DFT results

crystal & symmetry & system & theory & remark & result \\
\hline
aluminum antimonate & Cmm2, no. 35 & gap: G0W0, wavelength: 589, thickness: 500 & r2SCAN with independent particles and G0W0's gap & - & absorption coefficient at 589 nm 0.00 per μm; limiting solar efficiency of a film 500 nm thick 2.3 %; electronic permittivity by independent particles 3.36 \\
GaGeSb & R-3m & - & r2SCAN & - & lowest optical phonon at the zone centre (negative if imaginary) 43.80 cm⁻¹ \\
Y$_2$Ga$_2$Sn & Cmmm, no. 65 & - & r2SCAN & - & states at Fermi level with spin-orbit coupling 0.47 per eV per atom \\
C2/c Y$_2$SiO$_5$(11$\bar{1}$) covered by I4$_1$22 CdAs$_2$(100) & - & - & r2SCAN+rVV10 & - & work of separation 0.724 J/m²; shortest distance across 2.20 Å; interface dipole 1.03 eV \\
Cd$_2$GeON$_2$ & Cc, no. 9 & - & an estimate of the branch point (r2SCAN) & - & height of the branch point above the valence-band top 1.60 eV \\
NbRh$_3$Pd$_2$ & P$\bar{3}$m1, no. 164 & - & r2SCAN & - & bulk modulus 236 GPa \\
MnPt$_2$Zn$_8$ & Immm, no. 71 & (010) face, 10.5 Å film & r2SCAN & not the ground state & calculated band gap 0.00 eV \\
Li4SiSb3 & Im-3m & - & r2SCAN & - & density 4.47 g/cm³; energy above competing phases 268 meV/atom; cohesive energy 2.56 eV/atom; states at Fermi level 0.31 per eV per atom \\
SrMg$_{12}$ & I4/mmm, no. 139 & - & r2SCAN & - & resistivity at 300 K (a) 16 μΩ cm; resistivity at 300 K (c) 9.4 μΩ cm \\
Ti$_3$Rh$_2$Si$_3$ & Cmcm, no. 63 & - & r2SCAN & - & permittivity at 633 nm (ε1) 4.4; permittivity at 633 nm (ε2) 23 \\
YGaI$_4$ & C2/m, no. 12 & - & r2SCAN+rVV10 & - & electron mass (along b) 0.35 m_e; electron mass (at 19° from the normal to the ab plane) 36 m_e \\
Ra$_3$Y$_2$MoO$_9$ & P$\bar{3}$m1, no. 164 & - & HSE06 & - & calculated band gap 3.24 eV \\
Zn7S2Se2Te3 & R3m & - & PET-OMat-S+D3(BJ) (machine-learned potential) & - & lowest optical phonon at the zone centre (negative if imaginary) 24.28 cm⁻¹ \\
Li$_3$TaNb$_2$Co$_3$Al$_3$ & Imm2, no. 44 & Imm2 order with 33% unlike pairs & r2SCAN & - & energy relative to the Imm2 order with 100% unlike pairs 152.1 meV/atom \\
Ba$_2$MnTaO$_6$ & C2/c, no. 15 & - & r2SCAN+U & - & largest spin moment within a sphere 3.40 μB; best other order less best altermagnet -20 meV per magnetic atom \\
MnTa$_4$S$_8$ & P6$_3$/mmc, no. 194 & - & r2SCAN & - & rms displacement along one axis at 0 K (Mn) 0.047 Å; rms displacement along one axis at 0 K (Ta) 0.029 Å; rms displacement along one axis at 0 K (S) 0.045 Å \\